DFT results

crystal & space group & system & functional & mean direction-averaged surface stress (tensile positive) [N/m] \\
\hline
orthorhombic Ag₃SeF₈ & C222 & (0 0 1) surface, outermost layer half a layer of Ag, subsurface 2 F and, on the other side, outermost layer half a layer of Ag, subsurface AgF₂ & DFT (r2SCAN) & 0.3 \\